Task: estimate the anisotropic Eliashberg theory in PBEsol result for Pt7Sb (Fm-3m).
Answer: Tc obtained by solving the anisotropic Eliashberg equations 1.0 K

Q: What does r2SCAN give for Ti6NbRh5 (Immm)?
A: The volume-normalised absorption cross-section of a small spherical particle in water over 400–700 nm is 12 μm²/μm³ and the volume-normalised absorption cross-section of a small spherical particle in water over 700–1350 nm is 3.3 μm²/μm³.